optPBE-vdW run on orthorhombic Ba₂Au₄AgSi₃ (space group C222, orthorhombic), As-for-Si substitution (5-fold site), 1 out of 9 (remark: doubtful: it includes the strain energy of another functional's geometry) finished: substitution energy = -0.5 eV